DFT results

Q: What does r²SCAN give for SnGaAgO4 in I-4, No. 82?
A: The unit cell volume is 228.2 Å³ and the number of formula units Z is 2.

Q: What does PET-OMat-S (machine-learned potential) give for MoNi2Ge3 in Pmc2_1, No. 26?
A: The unit cell volume (12 atoms) is 171.7 Å³.

Task: estimate the PET-OMat-S (machine-learned potential) result for MoTiTa2O8 in Imm2, No. 44.
Answer: unit cell volume 287.1 Å³ and number of atoms in the cell 24

Task: estimate the r2SCAN+rVV10 result for AuRb5PoO2 in P4/mmm, No. 123.
Answer: unit cell volume (Z = 1) 303.1 Å³ and volume per atom 33.68 Å³

Q: What does BEEF-vdW give for AlInS3 in C2/m, No. 12?
A: The unit cell volume (20 atoms) is 505.3 Å³ and the volume per atom is 25.27 Å³.

Task: estimate the r²SCAN result for LiBiO2 in C2/c.
Answer: unit cell volume (Z = 8) 474.9 Å³ and volume per atom 14.84 Å³

Q: What does HSE06+D3 give for GaCdPS in R3m, No. 160?
A: The unit cell volume (hexagonal axes, 12 atoms) is 261.6 Å³.

Q: What does r²SCAN give for CoMgC in P2/m, No. 10?
A: The unit cell volume is 1072 Å³ and the number of atoms in the cell is 72.

Task: estimate the HSE06 result for Zr3HfSiC2 in Cmcm, No. 63.
Answer: unit cell volume 444.3 Å³ and number of formula units Z 4

Q: What does r²SCAN give for Ruddlesden–Popper Co2Sr3O5Cl2?
A: The unit cell volume is 366.0 Å³ and the number of atoms in the cell is 24.

Task: estimate the r²SCAN result for Sn4GaPd3Y2 in P-4m2, No. 115.
Answer: unit cell volume (10 atoms) 216.0 Å³ and volume per atom 21.60 Å³

Task: estimate the r²SCAN result for AlIn5N4As2 in P3m1, No. 156.
Answer: unit cell volume 221.1 Å³, number of formula units Z 1 and volume per atom 18.42 Å³

Q: What does PBEsol give for Au5Sn in R32?
A: The unit cell volume (hexagonal axes, Z = 3) is 321.8 Å³.

Q: What does LDA give for Mo2SSe3 in P3m1, No. 156?
A: The unit cell volume is 112.2 Å³ and the number of formula units Z is 1.

Task: estimate the PET-OMAD-S (machine-learned potential) result for In5CP3N in Cm, No. 8.
Answer: unit cell volume (Z = 2) 355.3 Å³

Q: What does PET-OMAD-S (machine-learned potential) give for vacancy-ordered double perovskite rubidium hexabromotellurate?
A: The unit cell volume (Z = 4) is 1237 Å³.

Q: What does MACE-MPA-0 (machine-learned potential) give for Ga2AlP2As in P3m1?
A: The unit cell volume is 130.2 Å³ and the number of atoms in the cell is 6.

Task: estimate the r²SCAN result for Ir4Th3Si4 in Immm, No. 71.
Answer: unit cell volume (22 atoms) 420.2 Å³

Task: estimate the MACE-MPA-0 (machine-learned potential) result for CrZrN2 in P4/mmm.
Answer: unit cell volume (4 atoms) 42.94 Å³

Task: estimate the r²SCAN result for WHgN2 in P6_3/mmc, No. 194.
Answer: unit cell volume 103.9 Å³ and number of atoms in the cell 8

Q: What does revTPSS give for GaZr4N2S in P-6m2, No. 187?
A: The unit cell volume (Z = 1) is 123.2 Å³.

Task: estimate the LDA result for VMo3S8 in Pmm2, No. 25.
Answer: unit cell volume (Z = 1) 199.0 Å³

Task: estimate the MACE-MPA-0 (machine-learned potential) result for Bi2AgLiO6 in R32, No. 155.
Answer: unit cell volume (hexagonal axes, 30 atoms) 408.0 Å³

Task: estimate the PET-MAD-S 1.6+D3(BJ) (machine-learned potential) result for ordered AlP0.5As0.5 in P-4m2, No. 115.
Answer: unit cell volume (4 atoms) 85.54 Å³

Q: What does r²SCAN give for Ca2Ge7O16 in P-4b2?
A: The unit cell volume is 601.5 Å³, the number of atoms in the cell is 50 and the volume per atom is 12.03 Å³.

Q: What does PET-OMAD-S (machine-learned potential) give for Bi2SnHg in Fm-3m, No. 225?
A: The unit cell volume is 435.9 Å³ and the number of formula units Z is 4.

Q: What does r²SCAN give for Cd2MgTe3 in Cmc2_1, No. 36?
A: The unit cell volume (24 atoms) is 834.6 Å³.

Task: estimate the rVV10 result for HfSSe in P3m1, No. 156.
Answer: unit cell volume 72.67 Å³ and number of atoms in the cell 3

Q: What does LDA give for bytízite (Cu3SbSe3)?
A: The unit cell volume is 540.4 Å³ and the number of atoms in the cell is 28.

Task: estimate the r²SCAN result for InHgRh3Sc in P3m1, No. 156.
Answer: unit cell volume (6 atoms) 98.58 Å³ and volume per atom 16.43 Å³

Task: estimate the r2SCAN+rVV10 result for Sn2HfS6 in P-3m1, No. 164.
Answer: unit cell volume 205.6 Å³, number of atoms in the cell 9 and volume per atom 22.84 Å³

Q: What does r²SCAN give for RhRu2 in Cm, No. 8?
A: The unit cell volume (12 atoms) is 162.6 Å³ and the volume per atom is 13.55 Å³.